orthorhombic iron vanadium oxide (Fe$_3$VO$_6$) (space group Pna2$_1$, No. 33); r²SCAN; calculated minimum direct energy gap: 0.46 eV